Calculated properties

According to r2SCAN, In2Y6C (#225) has a plasma frequency of 2.11 eV, a rms Fermi velocity of 2.96 ×10⁵ m/s, a resistivity times mean free path of 34.0 ×10⁻¹⁶ Ω m² and a spin polarisation of current of 12 %.
At the r2SCAN level, Mg5Ca6Sr (#65) shows a plasma frequency of 3.18 eV, a rms Fermi velocity of 4.07 ×10⁵ m/s, a resistivity times mean free path of 21.7 ×10⁻¹⁶ Ω m², a lowest plasma frequency of 2.84 eV, a highest plasma frequency of 3.74 eV and a resistivity times mean free path along best axis of 17.3 ×10⁻¹⁶ Ω m².
At the r2SCAN level, Au4Pd2Ca3 (#12) shows a plasma frequency of 4.49 eV, a rms Fermi velocity of 6.65 ×10⁵ m/s, a resistivity times mean free path of 17.3 ×10⁻¹⁶ Ω m², a lowest plasma frequency of 3.03 eV, a highest plasma frequency of 5.11 eV and a resistivity times mean free path along best axis of 13.8 ×10⁻¹⁶ Ω m².
At the r2SCAN level, Zn14AgZr (#38) shows a plasma frequency of 4.70 eV, a rms Fermi velocity of 7.44 ×10⁵ m/s, a resistivity times mean free path of 18.4 ×10⁻¹⁶ Ω m², a lowest plasma frequency of 4.22 eV, a highest plasma frequency of 5.21 eV and a resistivity times mean free path along best axis of 16.7 ×10⁻¹⁶ Ω m².
At the r2SCAN level, SnZnNb6 (#65) shows a plasma frequency of 3.77 eV, a rms Fermi velocity of 3.89 ×10⁵ m/s, a resistivity times mean free path of 15.1 ×10⁻¹⁶ Ω m², a lowest plasma frequency of 3.20 eV, a highest plasma frequency of 4.49 eV and a resistivity times mean free path along best axis of 10.9 ×10⁻¹⁶ Ω m².
According to r2SCAN, PtLaAs (#109) has a plasma frequency of 2.39 eV, a rms Fermi velocity of 3.47 ×10⁵ m/s, a resistivity times mean free path of 32.4 ×10⁻¹⁶ Ω m², a lowest plasma frequency of 1.63 eV, a highest plasma frequency of 2.69 eV and a resistivity times mean free path along best axis of 24.9 ×10⁻¹⁶ Ω m².
At the r2SCAN level, Ga2Ir3Mg3 (#71) shows a plasma frequency of 4.57 eV, a rms Fermi velocity of 6.40 ×10⁵ m/s, a lowest plasma frequency of 3.29 eV and a highest plasma frequency of 5.23 eV.
At the r2SCAN level, SnZnHfMg (#47) shows a plasma frequency of 5.42 eV, a rms Fermi velocity of 7.89 ×10⁵ m/s, a resistivity times mean free path of 14.2 ×10⁻¹⁶ Ω m², a lowest plasma frequency of 5.02 eV, a highest plasma frequency of 5.71 eV and a resistivity times mean free path along best axis of 13.2 ×10⁻¹⁶ Ω m².
According to r2SCAN, Ga5Pd6Mg (#65) has a plasma frequency of 6.77 eV, a rms Fermi velocity of 8.93 ×10⁵ m/s, a resistivity times mean free path of 9.84 ×10⁻¹⁶ Ω m², a lowest plasma frequency of 6.59 eV, a highest plasma frequency of 7.10 eV and a resistivity times mean free path along best axis of 9.03 ×10⁻¹⁶ Ω m².
According to r2SCAN, Sn3La6N2 (#139) has a plasma frequency of 0.89 eV, a rms Fermi velocity of 2.66 ×10⁵ m/s, a resistivity times mean free path of 177 ×10⁻¹⁶ Ω m², a lowest plasma frequency of 0.60 eV, a highest plasma frequency of 1.00 eV and a resistivity times mean free path along best axis of 145 ×10⁻¹⁶ Ω m².
At the r2SCAN level, AuSi (#12) shows a plasma frequency of 2.20 eV, a rms Fermi velocity of 6.60 ×10⁵ m/s, a resistivity times mean free path of 71.3 ×10⁻¹⁶ Ω m², a lowest plasma frequency of 1.45 eV, a highest plasma frequency of 2.72 eV and a resistivity times mean free path along best axis of 49.2 ×10⁻¹⁶ Ω m².
At the r2SCAN level, ZnPd6Sb (#123) shows a plasma frequency of 3.85 eV, a rms Fermi velocity of 3.50 ×10⁵ m/s, a resistivity times mean free path of 13.5 ×10⁻¹⁶ Ω m², a lowest plasma frequency of 3.71 eV, a highest plasma frequency of 4.12 eV and a resistivity times mean free path along best axis of 11.4 ×10⁻¹⁶ Ω m².